Computed values

crystal	space group	functional	Rb phonon band center [cm⁻¹]	Mn phonon band center [cm⁻¹]	F phonon band center [cm⁻¹]
rubidium manganese fluoride Rb2MnF5	#123	r2SCAN+U	74	310	260